Calculations on Pb3Te2S in Immm, no. 71 with r2SCAN+rVV10 shifted to the HSE06 gap yield a long-wavelength refractive index of 4.40, an electronic dielectric constant of 19.4, a n(589 nm) of 6.35, a birefringence Δn at long wavelengths of 0.036, a Δn at 589 nm of 0.641 and an E_onset (direct absorption, α = 1/μm) of 1.20 eV.
Calculations on Ba2NCl in R-3m with r2SCAN+rVV10 shifted to the HSE06 gap yield a long-wavelength refractive index of 2.17, an electronic dielectric constant of 4.69, a n(589 nm) of 2.34, a birefringence Δn at long wavelengths of 0.023, a Δn at 589 nm of 0.014 and an E_onset (direct absorption, α = 1/μm) of 2.32 eV.
Calculations on Ca3BiP in C2/c, no. 15 with r2SCAN+rVV10 shifted to the HSE06 gap yield a long-wavelength refractive index of 3.02, an electronic dielectric constant of 9.10, a n(589 nm) of 3.84, a birefringence Δn at long wavelengths of 0.066, a Δn at 589 nm of 0.060 and an E_onset (direct absorption, α = 1/μm) of 1.50 eV.
Calculations on CaU2O6 in Immm, no. 71 with r2SCAN+U shifted to the HSE06 gap yield a long-wavelength refractive index of 2.24, an electronic dielectric constant of 5.03, a n(589 nm) of 2.33, a birefringence Δn at long wavelengths of 0.228, a Δn at 589 nm of 0.245 and an E_onset (direct absorption, α = 1/μm) of 2.87 eV.
With r2SCAN+rVV10 shifted to the HSE06 gap, we obtain for C15H12Cl2O2 in P-1, no. 2 a long-wavelength refractive index of 1.78, an electronic dielectric constant of 3.16, a n(589 nm) of 1.82, a birefringence Δn at long wavelengths of 0.362, a Δn at 589 nm of 0.406 and a V_d of 25.
With r2SCAN shifted to the HSE06 gap, we obtain for Ce2CdN2Se2 in P4_2/nmc, no. 137 a long-wavelength refractive index of 3.01, an electronic dielectric constant of 9.06, a n(589 nm) of 3.77, a birefringence Δn at long wavelengths of 0.135, a Δn at 589 nm of 0.267 and an E_onset (direct absorption, α = 1/μm) of 1.93 eV.
With r2SCAN shifted to the HSE06 gap, we obtain for Ba2Pa2O7 in Imma, no. 74 a long-wavelength refractive index of 1.92, an electronic dielectric constant of 3.69, a n(589 nm) of 1.95, a birefringence Δn at long wavelengths of 0.022, a Δn at 589 nm of 0.024 and a V_d of 41.
With r2SCAN shifted to the HSE06 gap, we obtain for SrIr2O6 in P-31m, no. 162 a long-wavelength refractive index of 3.18, an electronic dielectric constant of 10.1, a n(589 nm) of 2.57, a birefringence Δn at long wavelengths of 1.648, a Δn at 589 nm of 1.558 and an E_onset (direct absorption, α = 1/μm) of 1.37 eV.
Calculations on LiAc3Co2O9 in P-3m1, no. 164 with r2SCAN+U shifted to the HSE06 gap yield a long-wavelength refractive index of 2.50, an electronic dielectric constant of 6.27, a n(589 nm) of 2.78, a birefringence Δn at long wavelengths of 0.018, a Δn at 589 nm of 0.059 and an E_onset (direct absorption, α = 1/μm) of 2.66 eV.
With r2SCAN shifted to the HSE06 gap + SOC, we obtain for BiGaHfO5 in C2/c, no. 15 a long-wavelength refractive index of 2.22, an electronic dielectric constant of 4.93, a n(589 nm) of 2.33, a birefringence Δn at long wavelengths of 0.109, a Δn at 589 nm of 0.118 and a V_d of 14.
With r2SCAN+rVV10 shifted to the HSE06 gap, we obtain for K4CdAs2 in R-3m a long-wavelength refractive index of 2.33, an electronic dielectric constant of 5.44, a n(589 nm) of 2.91, a birefringence Δn at long wavelengths of 0.613, a Δn at 589 nm of 1.164 and an E_onset (direct absorption, α = 1/μm) of 1.92 eV.
With r2SCAN+rVV10 shifted to the HSE06 gap, we obtain for C2H9N4NaO3S in P-1, no. 2 a long-wavelength refractive index of 1.66, an electronic dielectric constant of 2.76, a n(589 nm) of 1.69, a birefringence Δn at long wavelengths of 0.248, a Δn at 589 nm of 0.273 and a V_d of 33.
With r2SCAN shifted to the HSE06 gap, we obtain for LiGdO2 in P2_1/c, no. 14 a long-wavelength refractive index of 1.87, an electronic dielectric constant of 3.48, a n(589 nm) of 1.90, a birefringence Δn at long wavelengths of 0.027, a Δn at 589 nm of 0.030 and a V_d of 40.
With r2SCAN shifted to the HSE06 gap + SOC, we obtain for KAu3Te2 in P-3m1 a long-wavelength refractive index of 2.92, an electronic dielectric constant of 8.53, a n(589 nm) of 3.55, a birefringence Δn at long wavelengths of 0.109, a Δn at 589 nm of 0.305 and an E_onset (direct absorption, α = 1/μm) of 1.69 eV.
Calculations on ScCrPoO6 in P-31c with r2SCAN shifted to the HSE06 gap yield a long-wavelength refractive index of 2.72, an electronic dielectric constant of 7.42, a n(589 nm) of 3.88, a birefringence Δn at long wavelengths of 0.742, a Δn at 589 nm of 2.463 and an E_onset (direct absorption, α = 1/μm) of 1.70 eV.
Calculations on Ra2ScO3F in I4mm, no. 107 with r2SCAN shifted to the HSE06 gap yield a long-wavelength refractive index of 1.91, an electronic dielectric constant of 3.65, a n(589 nm) of 1.94, a birefringence Δn at long wavelengths of 0.007, a Δn at 589 nm of 0.007 and a V_d of 39.
Calculations on AgCuAl2Te4 in I-42m, no. 121 with r2SCAN+rVV10 shifted to the HSE06 gap yield a long-wavelength refractive index of 2.80, an electronic dielectric constant of 7.82, a n(589 nm) of 3.16, a birefringence Δn at long wavelengths of 0.066, a Δn at 589 nm of 0.169 and an E_onset (direct absorption, α = 1/μm) of 1.63 eV.
With r2SCAN shifted to the HSE06 gap + SOC, we obtain for SrBiO2I in Cmcm, no. 63 a long-wavelength refractive index of 2.15, an electronic dielectric constant of 4.61, a n(589 nm) of 2.23, a birefringence Δn at long wavelengths of 0.121, a Δn at 589 nm of 0.135 and a V_d of 19.
Calculations on FrAu in Pm-3m, no. 221 with r2SCAN shifted to the HSE06 gap yield a long-wavelength refractive index of 2.47, an electronic dielectric constant of 6.12, a n(589 nm) of 3.00, an E_onset (direct absorption, α = 1/μm) of 1.84 eV, a calculated energy difference ΔE (absorption onset minus band gap) of 0.74 eV and an E_onset (direct absorption, α = 10/μm) of 2.24 eV.
Calculations on FeGe2O4 in P4122 with r2SCAN+U shifted to the HSE06 gap yield a long-wavelength refractive index of 2.25, an electronic dielectric constant of 5.08, a n(589 nm) of 2.40, a birefringence Δn at long wavelengths of 0.055, a Δn at 589 nm of 0.062 and an E_onset (direct absorption, α = 1/μm) of 2.97 eV.
With r2SCAN shifted to the HSE06 gap, we obtain for CeCdAsN in P4/nmm, no. 129 a long-wavelength refractive index of 4.14, an electronic dielectric constant of 17.1, a n(589 nm) of 4.63, a birefringence Δn at long wavelengths of 0.037, a Δn at 589 nm of 0.934 and an E_onset (direct absorption, α = 1/μm) of 0.88 eV.
Calculations on IrI2Cl in C2/m, no. 12 with r2SCAN+rVV10 shifted to the HSE06 gap yield a long-wavelength refractive index of 2.49, an electronic dielectric constant of 6.18, a n(589 nm) of 2.71, a birefringence Δn at long wavelengths of 0.357, a Δn at 589 nm of 0.490 and an E_onset (direct absorption, α = 1/μm) of 2.72 eV.
With r2SCAN shifted to the HSE06 gap, we obtain for Sr2IrNbO6 in Fm-3m, no. 225 a long-wavelength refractive index of 2.37, an electronic dielectric constant of 5.64, a n(589 nm) of 2.51, a V_d of 12, an E_onset (direct absorption, α = 1/μm) of 3.72 eV and a calculated energy difference ΔE (absorption onset minus band gap) of 0.67 eV.
Calculations on C6H14N4O4S in C2/c, no. 15 with r2SCAN+rVV10 shifted to the HSE06 gap yield a long-wavelength refractive index of 1.62, an electronic dielectric constant of 2.63, a n(589 nm) of 1.64, a birefringence Δn at long wavelengths of 0.102, a Δn at 589 nm of 0.105 and a V_d of 62.